compound & space group & case & functional & max. long-lived local moment m$_{z}$ (DMFT, PM phase) [Bohr magnetons] & largest unscreened (instantaneous) local moment along one axis within DMFT [Bohr magnetons] \\
\hline
Fe$_{3}$O$_{4}$ & I4$_{1}$/amd & u: 7.2, double counting: following, kelvin: 600 & PBEsol+DMFT at 600 K with U = 7.2 eV and no U on the anions, paramagnetic & 4.7 & 4.70 \\
Ba$_{2}$MnSbO$_{6}$ & R$\bar{3}$m & double counting: following, kelvin: 600 & PBEsol+DMFT at 600 K, paramagnetic & 4.8 & 4.80 \\
BeMnSiO4 & I-4 & double counting: following, kelvin: 600 & PBEsol+DMFT at 600 K, paramagnetic & 4.9 & 4.88 \\
Li$_{4}$NiSbO$_{6}$ & C2 & double counting: following, kelvin: 600 & PBEsol+DMFT at 600 K with no U on the anions, paramagnetic & 0.9 & 1.34 \\